Calculated properties

| Crystal | Space group | Case | Method | Lowest optical-branch frequency at the BZ center (negative for an imaginary mode) [cm-1] |
|---|---|---|---|---|
| Ca2MoO5 | C2 | under an applied pressure of 9 GPa | PBEsol | 154.2 |